First-principles data

Formula	Symmetry	Functional	Remark	net magnetisation per formula unit [μ_B]
Au6PdCo2	C2/m	DFT-HSE06	another spin order may be lower	4.20